First-principles data

| Compound | Symmetry | Method | Result | experimental value |
|---|---|---|---|---|
| InPaSe<sub>3</sub> | Cmcm, #63 | r2SCAN+rVV10 | energy above the hull (EAH) 96 meV atom⁻¹; cohesive energy (E<sub>coh</sub>) 4.67 eV/atom; ρ<sub>calc</sub> 6.51 g/cm3; formation energy per atom including spin-orbit coupling -1.160 eV/atom | - |
| PbHgPaBr<sub>6</sub> | P-31c, #163 | r2SCAN+rVV10 | energy above the hull (EAH) 92 meV atom⁻¹; cohesive energy (E<sub>coh</sub>) 3.37 eV/atom; ρ<sub>calc</sub> 5.15 g/cm3; formation energy per atom including spin-orbit coupling -1.154 eV/atom | - |
| Rb<sub>2</sub>NpI<sub>2</sub>Br<sub>4</sub> | I4/mmm, #139 | r2SCAN+U | energy above the hull (EAH) 31 meV atom⁻¹; ρ<sub>calc</sub> 4.47 g/cm3 | - |
| hydrophilite (CaCl<sub>2</sub>) | - | r2SCAN+rVV10 | energy above the hull (EAH) 10 meV atom⁻¹; cohesive energy (E<sub>coh</sub>) 4.41 eV/atom; ρ<sub>calc</sub> 2.24 g/cm3 | cohesive energy = 1217.4 kJ/mol (298 K, standard enthalpy of atomisation), density = 2.15 g/cm³ (hydrophilite) |
| KCdAu<sub>3</sub>(CN)<sub>6</sub> | P312, #149 | DFT (r2SCAN) | energy above the hull (EAH) 248 meV atom⁻¹; cohesive energy (E<sub>coh</sub>) 4.98 eV/atom; ρ<sub>calc</sub> 4.46 g/cm3; formation energy per atom including spin-orbit coupling 0.122 eV/atom | - |
| NaNO2 | Imm2 | DFT (r2SCAN) | energy above the hull (EAH) 29 meV atom⁻¹; cohesive energy (E<sub>coh</sub>) 3.82 eV/atom; ρ<sub>calc</sub> 2.21 g/cm3 | density = 2.17 g/cm³ |
| TlSnBr<sub>5</sub> | C2/c, #15 | r2SCAN+rVV10 | energy above the hull (EAH) 58 meV atom⁻¹; cohesive energy (E<sub>coh</sub>) 2.67 eV/atom; ρ<sub>calc</sub> 5.16 g/cm3; formation energy per atom including spin-orbit coupling -0.756 eV/atom | - |
| NaCaMnO4 | Cmcm | r2SCAN+U | energy above the hull (EAH) 36 meV atom⁻¹; ρ<sub>calc</sub> 3.18 g/cm3 | - |
| (H<sub>3</sub>O)<sub>2</sub>ZrF<sub>6</sub> | C2/c, #15 | r2SCAN+rVV10 | energy above the hull (EAH) 0.0 meV atom⁻¹; cohesive energy (E<sub>coh</sub>) 4.36 eV/atom; ρ<sub>calc</sub> 2.99 g/cm3 | - |
| C17H17N3O | P21 | r2SCAN+rVV10 | energy above the hull (EAH) 202 meV atom⁻¹; cohesive energy (E<sub>coh</sub>) 5.00 eV/atom; ρ<sub>calc</sub> 1.38 g/cm3 | - |
| Rb4PbNp3O12 | Im-3m | DFT (r2SCAN) | energy above the hull (EAH) 0.0 meV atom⁻¹; cohesive energy (E<sub>coh</sub>) 5.31 eV/atom; ρ<sub>calc</sub> 7.26 g/cm3; formation energy per atom including spin-orbit coupling -2.680 eV/atom | - |
| Cs<sub>2</sub>RbAu<sub>3</sub>Bi<sub>2</sub> | R-3m, #166 | r2SCAN+rVV10 | energy above the hull (EAH) 31 meV atom⁻¹; cohesive energy (E<sub>coh</sub>) 2.78 eV/atom; ρ<sub>calc</sub> 7.82 g/cm3; formation energy per atom including spin-orbit coupling -0.376 eV/atom | - |